SrHgO2 (R-3m)
functional: DFT (r2SCAN)
electron density-of-states effective mass: 0.67 mₑ
effective density of states in the conduction band at 300 K: 1.4e+19 cm^-3
spacing of the two lowest CBs: 3.62 eV
mh: 1.7 mₑ
hole DOS mass mdh: 3.4 mₑ
VB effective density of states at 300 K: 1.6e+20 cm^-3

FeCo2Ga (Fm-3m), +0.8% biaxial strain in the (001) plane
functional: PET-OMat-S (machine-learned potential)
lowest optical-branch frequency at the BZ center (negative for an imaginary mode): 203.7 cm^-1

Pt5GeAs (P4/mmm)
functional: DFT (r2SCAN)
number of electrons in occupied 4s states per As atom: 1.6
normalized first moment of the occupied As 4s projected density of states about EF: -13.03 eV
number of electrons in occupied 4p states per As atom: 3.4
normalized first moment of the occupied As 4p projected density of states about EF: -6.00 eV

C10H6CoN6NaO8 (P-1)
functional: r2SCAN+rVV10
magnetic moment per atom: 0.00 μ_B/atom

NdTe2Se (Cmcm), (010) surface, ending in 2 Te over Nd
functional: r2SCAN+rVV10
work function φ: 4.89 eV

LaNi2Ga2 (P4/nmm)
functional: DFT (r2SCAN)
remark: elastically unstable
D_calc: 7.58 g/cm^3

samarium chromate(V) (I4122)
functional: r2SCAN+U and HSE06
max. polar LO freq.: 943 cm^-1

Ho/BeTe(001) metal-semiconductor junction
functional: r2SCAN with HSE06 band edges
remark: this method failed a lab check: a barrier's change between two contacts on one III–V crystal; this method failed a lab check: a barrier's change between two nitrides or other such compounds on Si or Ge; 4f levels left out
φBn: 0.90 eV
φBp: 1.51 eV

Ba3Sc2(PO4)4 (P21/c)
functional: DFT (r2SCAN)
band gap pressure coefficient: 67.0 meV/GPa
computed derivative of the band gap with respect to ln V: -3.59 eV
computed hydrostatic deformation potential of the lowest direct gap (dE/d ln V): -3.59 eV
hydrostatic bulk modulus: 53.5 GPa

Y2PdGe3 (P6/mmm)
functional: DFT (r2SCAN)
unsigned quadrupole coupling constant (QCC) of Ge: 31.7 MHz
position of the highest-frequency peak in the germanium NQR spectrum: 5.26 MHz

RbAc(SO4)2 (P-1)
functional: DFT (r2SCAN)
convex hull distance ΔE_hull: 0.0 meV atom⁻¹
cohesion energy: 5.06 eV per atom
D_calc: 4.77 g/cm^3
formation energy with SOC: -2.312 eV per atom

CaZnIn (P63/mmc)
functional: DFT (r2SCAN)
modulus of elasticity in shear: 35.9 GPa
modulus of elasticity in tension: 85.4 GPa
Poisson's ratio ν: 0.19
D_calc: 5.12 g/cm^3
hydrostatic bulk modulus: 41.7 GPa
universal elastic anisotropy (AU): 0.70